With r2SCAN, we obtain for YSc<sub>2</sub>Ir<sub>3</sub> [P4/mmm] an imaginary part of the dielectric constant due to interband transitions at 0.5 eV of 61, an imaginary part of the dielectric constant due to interband transitions at 0.75 eV of 64, an imaginary part of the dielectric constant due to interband transitions at 1 eV of 58, an imaginary part of the dielectric constant due to interband transitions at 1.25 eV of 35, an imaginary part of the dielectric constant due to interband transitions at 1.5 eV of 23 and an imaginary part of the dielectric constant due to interband transitions at 2 eV of 11.
Calculations on BaPtAs [I4<sub>1</sub>md] with r2SCAN+rVV10 yield an imaginary part of the dielectric constant due to interband transitions at 3 eV of 6.4 and an imaginary part of the dielectric constant due to interband transitions at 5 eV of 6.6.
With r2SCAN, we obtain for Y<sub>3</sub>IrAg<sub>2</sub> [Cmmm] an imaginary part of the dielectric constant due to interband transitions at 3 eV of 7.8 and an imaginary part of the dielectric constant due to interband transitions at 5 eV of 9.6.
Calculations on RhIr<sub>2</sub>Cu [C2/m] with r2SCAN yield an imaginary part of the dielectric constant due to interband transitions at 3 eV of 16 and an imaginary part of the dielectric constant due to interband transitions at 5 eV of 6.0.
With r2SCAN, we obtain for Hf<sub>3</sub>Rh<sub>2</sub>Al<sub>3</sub> [P-62m] an imaginary part of the dielectric constant due to interband transitions at 3 eV of 14 and an imaginary part of the dielectric constant due to interband transitions at 5 eV of 11.
With r2SCAN, we obtain for Mo<sub>2</sub>Ir<sub>5</sub>Pd [Amm2] an imaginary part of the dielectric constant due to interband transitions at 3 eV of 38 and an imaginary part of the dielectric constant due to interband transitions at 5 eV of 11.
Calculations on Pu<sub>5</sub>Ir<sub>3</sub> [I4/mcm] with r2SCAN yield an imaginary part of the dielectric constant due to interband transitions at 0.5 eV of 76, an imaginary part of the dielectric constant due to interband transitions at 0.75 eV of 59, an imaginary part of the dielectric constant due to interband transitions at 1 eV of 53, an imaginary part of the dielectric constant due to interband transitions at 1.25 eV of 42, an imaginary part of the dielectric constant due to interband transitions at 1.5 eV of 36 and an imaginary part of the dielectric constant due to interband transitions at 2 eV of 27.
Calculations on Ti<sub>2</sub>FeCo [Fm-3m] with r2SCAN yield an imaginary part of the dielectric constant due to interband transitions at 0.5 eV of 25, an imaginary part of the dielectric constant due to interband transitions at 0.75 eV of 13, an imaginary part of the dielectric constant due to interband transitions at 1 eV of 16, an imaginary part of the dielectric constant due to interband transitions at 1.25 eV of 18, an imaginary part of the dielectric constant due to interband transitions at 1.5 eV of 22 and an imaginary part of the dielectric constant due to interband transitions at 2 eV of 28.
With r2SCAN, we obtain for TiMn<sub>4</sub>Sn [F-43m] an imaginary part of the dielectric constant due to interband transitions at 3 eV of 16 and an imaginary part of the dielectric constant due to interband transitions at 5 eV of 8.9.
Calculations on Ni<sub>2</sub>AsP [P2<sub>1</sub>/c] with r2SCAN yield an imaginary part of the dielectric constant due to interband transitions at 3 eV of 15 and an imaginary part of the dielectric constant due to interband transitions at 5 eV of 10.
With r2SCAN, we obtain for Mg<sub>5</sub>ZnGa<sub>6</sub> [Immm] an imaginary part of the dielectric constant due to interband transitions at 0.5 eV of 72, an imaginary part of the dielectric constant due to interband transitions at 0.75 eV of 29, an imaginary part of the dielectric constant due to interband transitions at 1 eV of 39, an imaginary part of the dielectric constant due to interband transitions at 1.25 eV of 35, an imaginary part of the dielectric constant due to interband transitions at 1.5 eV of 19 and an imaginary part of the dielectric constant due to interband transitions at 2 eV of 23.
With r2SCAN, we obtain for Gd<sub>2</sub>Co<sub>2</sub>Hg [Cmmm] an imaginary part of the dielectric constant due to interband transitions at 3 eV of 12 and an imaginary part of the dielectric constant due to interband transitions at 5 eV of 6.2.
Calculations on Sc<sub>5</sub>Mg<sub>2</sub>Ni<sub>2</sub>Au [P4/mbm] with r2SCAN yield an imaginary part of the dielectric constant due to interband transitions at 3 eV of 9.8 and an imaginary part of the dielectric constant due to interband transitions at 5 eV of 8.2.
With r2SCAN, we obtain for ScPd6Cu [P4/mmm] an imaginary part of the dielectric constant due to interband transitions at 3 eV of 13 and an imaginary part of the dielectric constant due to interband transitions at 5 eV of 6.4.
With r2SCAN, we obtain for Nb<sub>2</sub>P<sub>5</sub> [Pnma] an imaginary part of the dielectric constant due to interband transitions at 0.5 eV of 34, an imaginary part of the dielectric constant due to interband transitions at 0.75 eV of 16, an imaginary part of the dielectric constant due to interband transitions at 1 eV of 12, an imaginary part of the dielectric constant due to interband transitions at 1.25 eV of 12, an imaginary part of the dielectric constant due to interband transitions at 1.5 eV of 12 and an imaginary part of the dielectric constant due to interband transitions at 2 eV of 15.
Calculations on Gd3RhAl3Ge2 [P-62m] with r2SCAN yield an imaginary part of the dielectric constant due to interband transitions at 0.5 eV of 13, an imaginary part of the dielectric constant due to interband transitions at 0.75 eV of 9.2, an imaginary part of the dielectric constant due to interband transitions at 1 eV of 13, an imaginary part of the dielectric constant due to interband transitions at 1.25 eV of 21, an imaginary part of the dielectric constant due to interband transitions at 1.5 eV of 25 and an imaginary part of the dielectric constant due to interband transitions at 2 eV of 19.
With r2SCAN, we obtain for MgCu<sub>5</sub>Ga<sub>7</sub> [Imm2] an imaginary part of the dielectric constant due to interband transitions at 0.5 eV of 146, an imaginary part of the dielectric constant due to interband transitions at 0.75 eV of 103, an imaginary part of the dielectric constant due to interband transitions at 1 eV of 82, an imaginary part of the dielectric constant due to interband transitions at 1.25 eV of 62, an imaginary part of the dielectric constant due to interband transitions at 1.5 eV of 53 and an imaginary part of the dielectric constant due to interband transitions at 2 eV of 30.
With r2SCAN, we obtain for 312 MAX phase Ti<sub>3</sub>SnC<sub>2</sub> an imaginary part of the dielectric constant due to interband transitions at 3 eV of 16 and an imaginary part of the dielectric constant due to interband transitions at 5 eV of 9.7.
Calculations on AuSn<sub>2</sub>Se<sub>4</sub> [Cc] with r2SCAN+rVV10 yield an imaginary part of the dielectric constant due to interband transitions at 3 eV of 8.8 and an imaginary part of the dielectric constant due to interband transitions at 5 eV of 11.
With r2SCAN+rVV10, we obtain for Eu<sub>3</sub>InO [Pm-3m] an imaginary part of the dielectric constant due to interband transitions at 3 eV of 6.8 and an imaginary part of the dielectric constant due to interband transitions at 5 eV of 5.8.
With r2SCAN, we obtain for Pd<sub>2</sub>Pt<sub>2</sub>Sn [C2/m] an imaginary part of the dielectric constant due to interband transitions at 3 eV of 10 and an imaginary part of the dielectric constant due to interband transitions at 5 eV of 6.8.
With r2SCAN, we obtain for Rh<sub>2</sub>Ir<sub>9</sub>Pt [P4/mmm] an imaginary part of the dielectric constant due to interband transitions at 3 eV of 17 and an imaginary part of the dielectric constant due to interband transitions at 5 eV of 5.1.
With r2SCAN, we obtain for Sr<sub>3</sub>ZnIn [Cmcm] an imaginary part of the dielectric constant due to interband transitions at 0.5 eV of 82, an imaginary part of the dielectric constant due to interband transitions at 0.75 eV of 53, an imaginary part of the dielectric constant due to interband transitions at 1 eV of 29, an imaginary part of the dielectric constant due to interband transitions at 1.25 eV of 19, an imaginary part of the dielectric constant due to interband transitions at 1.5 eV of 16 and an imaginary part of the dielectric constant due to interband transitions at 2 eV of 8.5.
With r2SCAN, we obtain for La2Pd3Ga [Fmmm] an imaginary part of the dielectric constant due to interband transitions at 3 eV of 12 and an imaginary part of the dielectric constant due to interband transitions at 5 eV of 5.5.